Calculated properties

r2SCAN gives the (331) surface of Be2C (space group Fm-3m) (ending in Be over C) a tensile surface stress averaged over directions of 2.0 N/m.
r2SCAN gives the (11-22) surface of BaPtTaO₆ (space group P312, No. 149) (outermost layer a half-occupied layer of O, subsurface O, a half-occupied layer of O and BaPtTa) a tensile surface stress averaged over directions of 0.2 N/m.
r2SCAN predicts that the (112) surface of tetragonal Mn₃Ge (space group I4/mmm, No. 139) (outermost layer Mn₃Ge, subsurface Mn₃Ge) has a tensile surface stress averaged over directions of -0.8 N/m.
r2SCAN predicts that the (110) surface of chalcopyrite AgAlSe₂ (outermost layer Se, subsurface AgAl) has a tensile surface stress averaged over directions of 0.7 N/m.
r2SCAN predicts that the (100) surface of half-Heusler MnPtSb (outermost layer a half-occupied layer of Pt, subsurface MnSb) has a tensile surface stress averaged over directions of 0.6 N/m.
r²SCAN+rVV10 gives the (112) surface of Cs4TlSbCl12 (space group I41/amd) (ending in Cs2Cl6 over TlSb) a tensile surface stress averaged over directions of 0.0 N/m.
r2SCAN predicts that the (11-20) surface of ZnInPS (space group R3m) (ending in ZnInPS over ZnInPS) has a tensile surface stress averaged over directions of 0.4 N/m.
r2SCAN gives the (0001) surface of Zr₅Pb₃Se (space group P6₃/mcm, No. 193) (outermost layer a half-occupied layer of Zr₂Se, subsurface Zr₃Pb₃) a tensile surface stress averaged over directions of 1.1 N/m.
r2SCAN predicts that the (101) surface of ZrTaSb (space group I4/mmm, No. 139) (outermost layer a half-occupied layer of Ta, subsurface Sb) has a tensile surface stress averaged over directions of 0.9 N/m.